Calculated properties

| crystal | symmetry | case | method | remark | result |
|---|---|---|---|---|---|
| Cd₅ZnS₄Te₂ | #156 | - | Stillinger-Weber (force field) | - | lowest optical phonon at the zone centre (negative if imaginary) 33.99 cm⁻¹ |
| La₂Au₄GaGe₃ | #115 | - | r²SCAN | - | bulk modulus 102 GPa |
| YB5O9 | P21/c | interstitial O | r²SCAN | - | binding energy of one added O atom -1.51 eV; volume that one added O atom takes up 11.7 Å³; change of the cell's net moment with one O atom added 0.00 μB |
| LaAuSi3 | P2/m | - | r²SCAN | - | mean Bader basin volume (La) 21.2 Å³; mean Bader basin volume (Au) 24.0 Å³; mean Bader basin volume (Si) 18.5 Å³ |
| C₅H₇CdCl₂NO₂ | #19 | - | r²SCAN+rVV10 | - | electron mass (along b) 14 m_e; electron mass (along a) 18 m_e; electron mass (along c) 41 m_e |
| Mg₃Mn₅O₄(BO₃)₄ | #1 | - | r²SCAN+U | - | elastic constant (C44) 87.7 GPa; elastic constant (C55) 43.7 GPa; elastic constant (C66) 45.3 GPa; elastic constant (C14) 1.3 GPa; elastic constant (C15) -12.3 GPa; elastic constant (C16) 0.0 GPa |
| MgPd2PtO6 | Cmmm | holes | HSE06 + SOC | - | highest power factor over relaxation time (300 K) 21 ×10¹⁰ W/(m K² s); highest power factor over relaxation time (600 K) 45 ×10¹⁰ W/(m K² s); highest power factor over relaxation time (900 K) 60 ×10¹⁰ W/(m K² s) |
| NbVO₄ | #26 | - | GGA-PBEsol | - | longitudinal speed of sound in a polycrystal 4.528 km/s; transverse speed of sound in a polycrystal 2.197 km/s; elastic Debye temperature 322.7 K |
| SrAg₂GeSe₂S₂ | #5 | holes | HSE06 + SOC | - | Seebeck coefficient at 300 K (doping 1e+18 per cm³) 380 μV/K; Seebeck coefficient at 300 K (doping 1e+19 per cm³) 192 μV/K; Seebeck coefficient at 300 K (doping 1e+20 per cm³) 59 μV/K |
| Sr₄CaO₅ | #87 | Pm-for-Ca substitution, under the most favorable growth conditions for the defect | r²SCAN with HSE06 band edges | further charges may be stable | formation energy with Fermi level in mid gap -1.86 eV |
| LaPd₂GeSb | #129 | - | r²SCAN | - | bulk modulus 110 GPa |
| CaZnAl | #189 | - | r²SCAN+SOC | - | calculated band gap 0.00 eV |
| CsGdSiS₄ | #19 | 600 K | r²SCAN+rVV10 | - | lattice thermal conductivity within one 100 nm grain (a) 0.52 W/(m K); lattice thermal conductivity within one 100 nm grain (b) 0.74 W/(m K); lattice thermal conductivity within one 100 nm grain (c) 0.28 W/(m K) |
| C₉H₇N₅ | #2 | - | rVV10 | - | calculated band gap 3.53 eV |
| K₂PdSe₂ | #71 | holes | r²SCAN + SOC | The undoped crystal's own electrons and holes change the coefficient by 10 μV/K or more up to 10¹⁹ per cm³ at 900 K, and the second set's often at heavier doping and lower temperature too. Those values, of which some even have their sign reversed, hang on the gap, and on giving electrons and holes the same relaxation time. r2SCAN usually makes a gap too narrow. HSE06 gives these bands a gap of 1.62 eV | Seebeck coefficient at 300 K (doping 1e+18 per cm³) 732 μV/K; Seebeck coefficient at 300 K (doping 1e+19 per cm³) 535 μV/K; Seebeck coefficient at 300 K (doping 1e+20 per cm³) 340 μV/K; Seebeck coefficient at 300 K (doping 1e+21 per cm³) 154 μV/K |
| KF (100) [Fm-3m] contacted by As (0001) [R-3m], lattice match 2 | - | - | r²SCAN+rVV10 with HSE06 band edges | this method failed a lab check: a barrier's change between two metals on one substrate | electron barrier 5.12 eV; hole barrier 3.28 eV |
| ZrW3Ge2 | I4mm | - | r²SCAN+SOC | doubtful: it includes the strain energy of another functional's geometry | formation energy -0.03 eV/atom |
| Ag₃Sc₃TiS₈ | #166 | holes | r²SCAN + SOC | The undoped crystal's own electrons and holes change the coefficient by 10 μV/K or more up to 10¹⁹ per cm³ at 900 K, and the second set's often at heavier doping and lower temperature too. Those values hang on the gap, and on giving electrons and holes the same relaxation time. r2SCAN usually makes a gap too narrow. HSE06 gives these bands a gap of 1.61 eV | highest power factor over relaxation time (300 K) 30 ×10¹⁰ W/(m K² s); highest power factor over relaxation time (600 K) 56 ×10¹⁰ W/(m K² s); highest power factor over relaxation time (900 K) 75 ×10¹⁰ W/(m K² s) |
| π-dysprosium borate | - | - | r²SCAN | - | formation energy -3.40 eV/atom |
| La2ScAlS6 | P21/c | - | r²SCAN shifted to the HSE06 gap | - | refractive index at 589 nm (at 7° from a) 2.76; refractive index at 589 nm (nearly perpendicular to the ab plane) 2.76; refractive index at 589 nm (along b) 2.80 |
| NbW | #38 | -1.6% [001] uniaxial strain | r²SCAN | - | longest distance from Nb to its first shell of neighbours 3.278 Å; mean transverse strain 0.643 % |
| Y₄SbS₃ | #65 | - | r²SCAN | - | nearest neighbours (Y–S) 2.73 Å; nearest neighbours (Y–Sb) 2.98 Å |
| La₄PtTeSe₂ | #10 | - | r²SCAN+rVV10 | - | bulk modulus 66 GPa |
| NiAuF6 | R-3 | - | r²SCAN+U | - | mean phonon frequency (Ni) 232 cm-1; mean phonon frequency (Au) 170 cm-1; mean phonon frequency (F) 302 cm-1 |